First-principles data

Ni2InGa [Pmm2] (spin-orbit: if heavy) was studied in r²SCAN, where its line resistivity at 8 nm linewidth and 300 K (square cross-section, r2SCAN with any spin-orbit coupling correction) equals 7.4 μΩ-cm.
Within r²SCAN+rVV10, Cu2MgSiTe4 [I-42m] (at 600 K) is found to have a phononic part of the thermal conductivity for heat flow along the crystallographic a axis of 2.8 W/m-K, a κ_L,b of 2.8 W/m-K and a lattice thermal conductivity along the c axis of 2.3 W/m-K.
Within r²SCAN+rVV10, NiAl(110) on ZrN(001) (rock salt structure) is found to have a work of separation of 2.35 J/m2, an interfacial work of adhesion (bounded above by 2γ of the metal) of 2.35 J/m2, a contact angle θ of 80 ° and an interfacial spacing d of 2.39 angstrom.
Within r²SCAN+rVV10, Au2WSiTe5 [P-1] is found to have a volume per atom of 27.9 Å^3/atom.